Computed values

According to r²SCAN, Ca6AuGa5 (Cmmm) has an interband ε$_{2}$ averaged over 800–2500 nm of 25.
According to r²SCAN, LaPdSbH (P3m1) has an interband ε$_{2}$ averaged over 800–2500 nm of 18.
At the r²SCAN level, Y2Cu3Ga6 (P-62m) shows an interband ε$_{2}$ averaged over 800–2500 nm of 41.
At the r²SCAN level, Ca$_{3}$Ir$_{2}$Si$_{4}$ (C2/m) shows an interband ε$_{2}$ averaged over 800–2500 nm of 23.
According to r²SCAN, GdRhIn (P$\bar{6}$2m) has an interband ε$_{2}$ averaged over 800–2500 nm of 43.
At the r²SCAN level, La$_{2}$AuGe$_{3}$ (C2/m) shows an interband ε$_{2}$ averaged over 800–2500 nm of 22.
At the r²SCAN level, YNiSi3 (I4mm) shows an interband ε$_{2}$ averaged over 800–2500 nm of 38.
At the r²SCAN level, Hf4CrZn3 (P4/mmm) shows an interband ε$_{2}$ averaged over 800–2500 nm of 28.
At the r²SCAN level, Pd$_{9}$AuAl$_{2}$ (P4/mmm) shows an interband ε$_{2}$ averaged over 800–2500 nm of 53.
According to r²SCAN, CaInAl (Pnma) has an interband ε$_{2}$ averaged over 800–2500 nm of 28.
At the r²SCAN level, LaPtAs (I4$_{1}$md) shows an interband ε$_{2}$ averaged over 800–2500 nm of 15.
According to r²SCAN, CaNi2GeAs (I4mm) has an interband ε$_{2}$ averaged over 800–2500 nm of 20.
According to r²SCAN, LaPdAs2 (Cmcm) has an interband ε$_{2}$ averaged over 800–2500 nm of 18.
At the r²SCAN level, Ti$_{3}$TaGa$_{2}$N$_{2}$ (P3m1) shows an interband ε$_{2}$ averaged over 800–2500 nm of 31.
At the r²SCAN level, ZrTaMn$_{2}$ (P4/mmm) shows an interband ε$_{2}$ averaged over 800–2500 nm of 18.
At the r2SCAN+rVV10 level, La$_{6}$SbSe$_{5}$ (C2/m) shows an interband ε$_{2}$ averaged over 800–2500 nm of 4.6.
At the r²SCAN level, RhAu2Zn (P4/mmm) shows an interband ε$_{2}$ averaged over 800–2500 nm of 31.
According to r²SCAN, Hf$_{2}$TaAlB$_{8}$ (P6/mmm) has an interband ε$_{2}$ averaged over 800–2500 nm of 29.
According to r²SCAN, Pt$_{9}$CuGa$_{2}$ (P4/mmm) has an interband ε$_{2}$ averaged over 800–2500 nm of 40.
At the r²SCAN level, NbNi$_{2}$Pt$_{2}$ (C2/c) shows an interband ε$_{2}$ averaged over 800–2500 nm of 53.
According to r2SCAN+rVV10, In$_{2}$Se (P6$_{3}$/mmc) has an interband ε$_{2}$ averaged over 800–2500 nm of 10.
According to r²SCAN, LaRuPd$_{2}$Ga$_{4}$ (R$\bar{3}$m) has an interband ε$_{2}$ averaged over 800–2500 nm of 22.
According to r²SCAN, FeRh$_{4}$Ge$_{2}$ (R$\bar{3}$m) has an interband ε$_{2}$ averaged over 800–2500 nm of 27.
According to r²SCAN, Ti$_{5}$Fe$_{4}$Ni (P4/mmm) has an interband ε$_{2}$ averaged over 800–2500 nm of 30.